## Mo2CuBa2F14 [No. 15]
hybrid DFT (HSE06) results
computed smallest direct band-gap energy Eg,dir: 2.56 eV

## GaLaI4 [No. 12]
hybrid DFT (HSE06) results
computed smallest direct band-gap energy Eg,dir: 2.13 eV
bandgap calculated with spin–orbit coupling (SOC): 2.06 eV
computed min. direct gap (incl. SOC): 2.06 eV

## C8H7NO4S [No. 2]
hybrid DFT (HSE06) results
computed smallest direct band-gap energy Eg,dir: 2.69 eV
bandgap calculated with spin–orbit coupling (SOC): 2.66 eV

## C12H18ClNO2 [P21]
hybrid DFT (HSE06) results
computed smallest direct band-gap energy Eg,dir: 5.35 eV
bandgap calculated with spin–orbit coupling (SOC): 5.18 eV